formula & symmetry & theory & remark & result \\
\hline
Hf2ZrNi9 & P63/mmc, hexagonal & r2SCAN meta-GGA & - & energy relative to competing phases 14 meV per atom; cohesion energy 5.49 eV per atom; electronic density of states at the Fermi level N(E_F) 0.26 per eV per atom \\
BaTiO3 (barium metatitanate) & C2221, orthorhombic & r2SCAN meta-GGA & - & energy relative to competing phases 29 meV per atom \\
Ca3Mg2Al4Si4P2 & C2/m, monoclinic & r2SCAN meta-GGA & - & energy relative to competing phases 22 meV per atom; cohesion energy 3.90 eV per atom \\
Ir2SnSb & Pmmn, orthorhombic & r2SCAN meta-GGA & - & energy relative to competing phases 24 meV per atom; electronic density of states at the Fermi level N(E_F) 0.40 per eV per atom \\
Ba2MgAg3Bi4 & P-4m2, tetragonal & r²SCAN+rVV10 & with spin-orbit coupling & energy relative to competing phases 43 meV per atom \\
Ca2Cu2Te3 & C2/m, monoclinic & r2SCAN meta-GGA & - & energy relative to competing phases 26 meV per atom \\
Al8Si15As9 & P-4m2 & r2SCAN meta-GGA & - & energy relative to competing phases 40 meV per atom; electronic density of states at the Fermi level N(E_F) 0.12 per eV per atom \\